{"formula": "TiBiS₂", "sg": "P6̄m2", "case": "[112̄0], [0001] shear strain component = +3.6%", "xc": "WC", "remark": "doubtful", "average electron speed at the Fermi level [10⁵ m/s]": 3.940}
{"formula": "Au₂InSn", "sg": "R3m", "xc": "HSE03", "remark": "doubtful", "average electron speed at the Fermi level [10⁵ m/s]": 11.37}
{"formula": "BaMg3", "sg": "Pmmm", "xc": "GGA-PBEsol", "remark": "doubtful", "average electron speed at the Fermi level [10⁵ m/s]": 4.486}
{"formula": "β-ZrSi", "sg": "Cmcm", "case": "+1% biaxial strain in the (010) plane", "xc": "r²SCAN", "remark": "doubtful", "average electron speed at the Fermi level [10⁵ m/s]": 4.663}
{"formula": "Mg₂AuSn", "sg": "P4/mmm", "xc": "MS-B86bl", "average electron speed at the Fermi level [10⁵ m/s]": 11.13}
{"formula": "MoNi₂Al", "sg": "P4/mmm", "xc": "BLYP", "remark": "doubtful", "average electron speed at the Fermi level [10⁵ m/s]": 3.297}
{"formula": "La₂CaAl", "sg": "P4mm", "xc": "GGA-PBEsol", "average electron speed at the Fermi level [10⁵ m/s]": 2.726, "arithmetic mean of the Voigt and Reuss shear moduli [GPa]": 17.33, "E_VRH [GPa]": 43.39, "elastic stiffness c11 [GPa]": 55.33, "elastic stiffness c12 [GPa]": 11.01, "elastic stiffness c13 [GPa]": 25.13}
{"formula": "MoCu3", "sg": "Pmmm", "xc": "r²SCAN", "average electron speed at the Fermi level [10⁵ m/s]": 4.023, "direction-averaged ωp [eV]": 5.774, "mean ρ0 × λ over crystal directions [10⁻¹⁶ Ω m²]": 9.171}
{"formula": "AlGa", "sg": "P6̄m2", "xc": "GGA-PBEsol", "remark": "doubtful", "average electron speed at the Fermi level [10⁵ m/s]": 14.82}
{"formula": "ZrRuZn₂", "sg": "P4/mmm", "case": "in the ZrRuAu₂ lattice", "xc": "r²SCAN", "remark": "doubtful", "average electron speed at the Fermi level [10⁵ m/s]": 4.442}
{"formula": "alpha-Ta₂C", "case": "+1.6% equibiaxial strain in (112̄0)", "xc": "r2SCAN+SOC", "remark": "doubtful", "average electron speed at the Fermi level [10⁵ m/s]": 3.678}
{"formula": "MgSc₂Fe", "sg": "P4/mmm", "case": "-1% equibiaxial strain in (001)", "xc": "HSE", "remark": "doubtful", "average electron speed at the Fermi level [10⁵ m/s]": 3.483}
{"formula": "LiPt₃", "sg": "Pm3̄m", "xc": "HSE", "remark": "doubtful", "average electron speed at the Fermi level [10⁵ m/s]": 8.308}
{"formula": "LaEr₂Al", "sg": "P4/mmm", "case": "in the LaEr₂In lattice", "xc": "GGA-PBEsol", "average electron speed at the Fermi level [10⁵ m/s]": 0.767, "spin polarisation near the Fermi level [%]": -75.12, "highest spin moment of any atom [μ_B]": 2.489}
{"formula": "MoAl", "sg": "Fd-3m", "xc": "vdW-DF3-opt1", "remark": "doubtful", "average electron speed at the Fermi level [10⁵ m/s]": 4.557}
{"formula": "TlAu2Sb", "sg": "Pm", "xc": "rMS-RPBEl", "remark": "doubtful", "average electron speed at the Fermi level [10⁵ m/s]": 8.805}